We ran r2SCAN on hexagonal rubidium chloride (P63/mmc, no. 194) and found that its cell volume (4 atoms) is 143.8 Å³.
When orthorhombic copper germanate is calculated with r2SCAN+rVV10, the volume of the unit cell (10 atoms) is 116.9 Å³.
When HfV2Nb2N5 (R3m) is calculated with PET-MAD-S 1.6 (machine-learned potential), the unit cell volume (hexagonal axes, Z = 3) is 305.4 Å³ and the volume per atom is 10.18 Å³.
We ran HSE06 on orthorhombic N2NbTa (Amm2, no. 38) and found that its volume of the unit cell is 251.4 Å³ and its number of atoms in the cell is 24.
We ran r2SCAN+rVV10 on Ba3AlSb3 (Cmce) and found that its conventional cell volume (Z = 8) is 2156 Å³.
When rhombohedral antimony(III) selenide is calculated with PBE+D3(BJ), the unit-cell volume (hexagonal axes, 15 atoms) is 394.6 Å³.
When MnP-type iron arsenide (Pnma, no. 62) is calculated with MACE-MPA-0 (machine-learned potential), the unit-cell volume (Z = 4) is 105.5 Å³.
We ran r2SCAN on orthorhombic Br3In2Na (Immm, no. 71) and found that its cell volume V (12 atoms) is 395.3 Å³.